Formula & Symmetry & System & Functional & Surface ionization potential from the HSE06 hybrid functional [eV] & Depth of the HSE06 conduction band edge below the vacuum level at the most stable surface [eV] \\
\hline
ZnInIO$_{6}$ & P4$_{2}$nm, No. 102 & (110)-oriented surface & HSE06, with the vacuum from r²SCAN+rVV10 & 9.44 & 6.75 \\
zirconium nitride chloride & R-3m, No. 166 & (0001)-oriented surface & HSE06, with the vacuum from r²SCAN+rVV10 & 7.26 & 4.52 \\
UTeO$_{6}$ & P2$_{1}$/c, No. 14 & (001)-oriented surface & HSE06, with the vacuum from r²SCAN+rVV10 & 9.68 & 6.32 \\
Cr$_{2}$UO$_{9}$ (chromium uranium oxide) & P-1, No. 2 & (110)-oriented surface & HSE06, with the vacuum from r²SCAN+rVV10 & 9.41 & 5.94 \\
Pb$_{2}$(BF$_{4}$)F$_{3}$ & Cm, No. 8 & (010)-oriented surface & HSE06, with the vacuum from r²SCAN+rVV10 & 8.85 & 2.16 \\